Simulation summary

formula	space group	method	remark	result
ZrNbMo	I4mm, No. 107	PBEsol+DMFT	-	γ_el 9.483 mJ/(mol K²)
TiNiPtAl	F-43m, No. 216	r2SCAN	-	E_above_hull 7 meV/atom; E_coh per atom 5.49 eV atom⁻¹; electronic DOS g(E_F) 0.79 per eV per atom; bare electronic specific heat coefficient γ 7.44 mJ/(mol K²); mass per unit volume 9.81 g/cc; formation energy per atom including spin-orbit coupling -0.835 eV atom⁻¹
Hf3Te2	I4/mmm, No. 139	r2SCAN+rVV10	-	specific heat capacity at room temperature 0.156 J/g·K; electronic heat capacity 1.5 J/(mol K)
amorphous Si–B–N (24 at.% Si, 67 at.% B and 9 at.% N, 2.292 g/cm3)	-	r2SCAN+rVV10	a learned potential made the glass	phonon entropy at room temperature 1.34 k_B per atom; zero-point vibrational energy 103 meV/atom